First-principles data

* CoIrPd [Pmmn]: r²SCAN EFG tensor eigenvalue V_zz for Co -1.80 ×10²¹ V/m², Co quadrupolar asymmetry parameter η_Q 0.75, magnitude of e²qQ/h at the Co site 18.3 MHz, frequency of the uppermost Co NQR line 3.68 MHz, EFG tensor eigenvalue V_zz for Pd 0.96 ×10²¹ V/m²
* RaB2C2 [I4/mcm]: r²SCAN EFG tensor eigenvalue V_zz for C 2.86 ×10²¹ V/m², C quadrupolar asymmetry parameter η_Q 0.02
* Ta4NiAl [P4/mcc]: r²SCAN EFG tensor eigenvalue V_zz for Ta 8.51 ×10²¹ V/m², Ta quadrupolar asymmetry parameter η_Q 0.06, magnitude of e²qQ/h at the Ta site 652 MHz, frequency of the uppermost Ta NQR line 140 MHz, EFG tensor eigenvalue V_zz for Ni 7.34 ×10²¹ V/m², Ni quadrupolar asymmetry parameter η_Q 0.00
* TiRhGa₅ [P4/mmm]: r²SCAN EFG tensor eigenvalue V_zz for Ti -2.32 ×10²¹ V/m², Ti quadrupolar asymmetry parameter η_Q 0.00, magnitude of e²qQ/h at the Ti site 13.8 MHz, frequency of the uppermost Ti NQR line 2.96 MHz, EFG tensor eigenvalue V_zz for Rh 0.79 ×10²¹ V/m², Rh quadrupolar asymmetry parameter η_Q 0.00
* GdCCl [C2/m]: r2SCAN+rVV10 EFG tensor eigenvalue V_zz for Cl -1.14 ×10²¹ V/m², Cl quadrupolar asymmetry parameter η_Q 0.96, magnitude of e²qQ/h at the Cl site 2.25 MHz, frequency of the uppermost Cl NQR line 1.29 MHz
* BaYNiO₄ [I4mm]: r2SCAN+U EFG tensor eigenvalue V_zz for Ba -2.11 ×10²¹ V/m², Ba quadrupolar asymmetry parameter η_Q 0.00, magnitude of e²qQ/h at the Ba site 12.0 MHz, frequency of the uppermost Ba NQR line 6.01 MHz, EFG tensor eigenvalue V_zz for Y -9.75 ×10²¹ V/m², Y quadrupolar asymmetry parameter η_Q 0.00
* Co₃PdSb₁₂ [R-3]: r²SCAN EFG tensor eigenvalue V_zz for Co -1.82 ×10²¹ V/m², Co quadrupolar asymmetry parameter η_Q 0.62, magnitude of e²qQ/h at the Co site 18.5 MHz, frequency of the uppermost Co NQR line 3.80 MHz, EFG tensor eigenvalue V_zz for Pd -1.98 ×10²¹ V/m², Pd quadrupolar asymmetry parameter η_Q 0.00
* C₁₆H₂₆O₂S₂ [P-1]: r2SCAN+rVV10 EFG tensor eigenvalue V_zz for O 16.0 ×10²¹ V/m², O quadrupolar asymmetry parameter η_Q 0.29, magnitude of e²qQ/h at the O site 9.91 MHz, frequency of the uppermost O NQR line 2.93 MHz, EFG tensor eigenvalue V_zz for S -17.6 ×10²¹ V/m², S quadrupolar asymmetry parameter η_Q 0.30
* SmNiZn [P-62m]: r²SCAN EFG tensor eigenvalue V_zz for Zn 1.82 ×10²¹ V/m², Zn quadrupolar asymmetry parameter η_Q 0.82, magnitude of e²qQ/h at the Zn site 5.37 MHz, frequency of the uppermost Zn NQR line 1.46 MHz
* TaWMo [P3m1]: r²SCAN EFG tensor eigenvalue V_zz for Mo 0.72 ×10²¹ V/m², Mo quadrupolar asymmetry parameter η_Q 0.00, magnitude of e²qQ/h at the Mo site 0.383 MHz, frequency of the uppermost Mo NQR line 0.115 MHz
* CaAg₂Ga₂ [P4/nmm]: r²SCAN EFG tensor eigenvalue V_zz for Ca 1.00 ×10²¹ V/m², Ca quadrupolar asymmetry parameter η_Q 0.00, magnitude of e²qQ/h at the Ca site 0.987 MHz, frequency of the uppermost Ca NQR line 0.211 MHz
* CuAl₃Se₅ [P1]: r²SCAN EFG tensor eigenvalue V_zz for Cu 2.43 ×10²¹ V/m², Cu quadrupolar asymmetry parameter η_Q 0.53, magnitude of e²qQ/h at the Cu site 12.9 MHz, frequency of the uppermost Cu NQR line 6.77 MHz
* NaFeCmWO₆ [P2₁]: r2SCAN+U EFG tensor eigenvalue V_zz for W -11.9 ×10²¹ V/m², W quadrupolar asymmetry parameter η_Q 0.29
* Rh₂AuSi₄ [R-3m]: r²SCAN EFG tensor eigenvalue V_zz for Rh -2.79 ×10²¹ V/m², Rh quadrupolar asymmetry parameter η_Q 0.00
* Hf₂ZnAl₅ [Pbam]: r²SCAN EFG tensor eigenvalue V_zz for Zn 3.71 ×10²¹ V/m², Zn quadrupolar asymmetry parameter η_Q 0.03, magnitude of e²qQ/h at the Zn site 10.9 MHz, frequency of the uppermost Zn NQR line 3.28 MHz
* Ti₄RhIr₃ [I4/mmm]: r²SCAN EFG tensor eigenvalue V_zz for Ti 0.53 ×10²¹ V/m², Ti quadrupolar asymmetry parameter η_Q 0.29, magnitude of e²qQ/h at the Ti site 3.19 MHz, frequency of the uppermost Ti NQR line 0.678 MHz, EFG tensor eigenvalue V_zz for Rh 5.51 ×10²¹ V/m², Rh quadrupolar asymmetry parameter η_Q 0.00